## Cs2Pd3Te4 in Fmmm
r2SCAN+rVV10 results
volume of the unit cell: 1178 Å³
number of formula units Z: 4

## Mn3Pd12Zn in P4/mmm
r2SCAN results
cell volume V: 236.2 Å³
number of atoms in the cell: 16

## ZrTiCl<sub>8</sub> in P2
LDA results
cell volume: 235.2 Å³
number of formula units Z: 1

## ZrAg2Ga in I4/mmm
OFR2 results
unit cell volume (8 atoms): 141.2 Å³